| Compound | Symmetry | Method | Result |
|---|---|---|---|
| SrCa8Bi6 | R-3 | r2SCAN+rVV10 | strontium electric field gradient (Vzz) 1.03 ×10²¹ V/m²; strontium electric field gradient (EFG) asymmetry parameter 0.00; unsigned quadrupole coupling constant (QCC) of Sr 7.58 MHz; frequency of the uppermost Sr NQR line 1.26 MHz; bismuth electric field gradient (Vzz) 7.12 ×10²¹ V/m²; bismuth electric field gradient (EFG) asymmetry parameter 0.85 |
| monoclinic Ag4Cu2Sr3 | C2/m | r2SCAN | copper electric field gradient (Vzz) 4.11 ×10²¹ V/m²; copper electric field gradient (EFG) asymmetry parameter 0.03; unsigned quadrupole coupling constant (QCC) of Cu 21.9 MHz; frequency of the uppermost Cu NQR line 10.9 MHz |